Simulation summary

At the r2SCAN+rVV10 level, C22H24CuN14O6 in P-1 shows a saturation magnetization of 0.018 T. According to r2SCAN, SrCa10Mg2 in Fmmm has a saturation magnetization of 0.015 T and a Fermi-level spin polarization of 11 %. According to r2SCAN, NaNpS₂ in I4₁/amd, #141 has a saturation magnetization of 0.49 T. At the r2SCAN level, NbCo₅ in F-43m, #216 shows a saturation magnetization of 1.23 T and a Fermi-level spin polarization of -51 %.